[r2SCAN] Ti₃Mn₃GeSi₂ [P6̄2m]: unit cell volume = 132.1 Å³, number of atoms in the cell = 9
[r2SCAN] Hf₂SSeTe₂ [Pmm2]: unit cell volume = 349.2 Å³, number of atoms in the cell = 12